Calculated properties

## Cu2PdGe (I-4m2)
r²SCAN results
ε$_2$^inter(3 eV): 9.7
ε$_2$^inter(5 eV): 8.1

## HfZr (P$\bar{6}$m2, no. 187)
r²SCAN results
ε$_2$^inter(0.5 eV): 28
ε$_2$^inter(0.75 eV): 45
ε$_2$^inter(1 eV): 43
ε$_2$^inter(1.25 eV): 31
ε$_2$^inter(1.5 eV): 33
ε$_2$^inter(2 eV): 32

## Mg$_7$Rh$_2$In$_2$ (Immm, no. 71)
r²SCAN results
ε$_2$^inter(3 eV): 14
ε$_2$^inter(5 eV): 3.8

## Mg$_2$Pd$_4$Cu$_3$ (C2/m, no. 12)
r²SCAN results
ε$_2$^inter(3 eV): 8.8
ε$_2$^inter(5 eV): 6.1

## YMg$_{11}$Rh (C2/m, no. 12)
r²SCAN results
ε$_2$^inter(3 eV): 9.3
ε$_2$^inter(5 eV): 2.3

## Ti$_2$TaP$_2$ (P4/mbm, no. 127)
r²SCAN results
ε$_2$^inter(3 eV): 13
ε$_2$^inter(5 eV): 9.8

## MgNiRuP2 (I-4m2)
r²SCAN results
ε$_2$^inter(3 eV): 9.9
ε$_2$^inter(5 eV): 9.8

## SrPt$_3$Ge (Cmcm, no. 63)
r²SCAN results
ε$_2$^inter(3 eV): 12
ε$_2$^inter(5 eV): 5.2

## YbIn2P2 (R-3m)
r²SCAN results
ε$_2$^inter(0.5 eV): 7.4
ε$_2$^inter(0.75 eV): 8.2
ε$_2$^inter(1 eV): 9.6
ε$_2$^inter(1.25 eV): 9.5
ε$_2$^inter(1.5 eV): 4.7
ε$_2$^inter(2 eV): 3.7

## LaSnSb$_2$ (P4/mmm, no. 123)
r²SCAN+rVV10 results
ε$_2$^inter(3 eV): 14
ε$_2$^inter(5 eV): 6.0

## La$_2$Pd$_4$Al$_3$Si (P$\bar{4}$m2, no. 115)
r²SCAN results
ε$_2$^inter(0.5 eV): 98
ε$_2$^inter(0.75 eV): 57
ε$_2$^inter(1 eV): 32
ε$_2$^inter(1.25 eV): 25
ε$_2$^inter(1.5 eV): 17
ε$_2$^inter(2 eV): 12

## ScCr$_2$B$_6$ (P6/mmm, no. 191)
r²SCAN results
ε$_2$^inter(3 eV): 11
ε$_2$^inter(5 eV): 9.9

## PdRh$_2$Se$_4$ (C2/m, no. 12)
r²SCAN results
ε$_2$^inter(0.5 eV): 32
ε$_2$^inter(0.75 eV): 31
ε$_2$^inter(1 eV): 28
ε$_2$^inter(1.25 eV): 26
ε$_2$^inter(1.5 eV): 21
ε$_2$^inter(2 eV): 19

## V$_8$Rh (I4/mmm, no. 139)
r²SCAN results
ε$_2$^inter(3 eV): 25
ε$_2$^inter(5 eV): 9.3

## BiMo6Se8 (R-3)
r²SCAN results
ε$_2$^inter(0.5 eV): 8.0
ε$_2$^inter(0.75 eV): 14
ε$_2$^inter(1 eV): 25
ε$_2$^inter(1.25 eV): 15
ε$_2$^inter(1.5 eV): 12
ε$_2$^inter(2 eV): 10

## La$_3$Rh$_7$Cu$_2$ (R$\bar{3}$m, no. 166)
r²SCAN results
ε$_2$^inter(0.5 eV): 75
ε$_2$^inter(0.75 eV): 70
ε$_2$^inter(1 eV): 58
ε$_2$^inter(1.25 eV): 49
ε$_2$^inter(1.5 eV): 37
ε$_2$^inter(2 eV): 25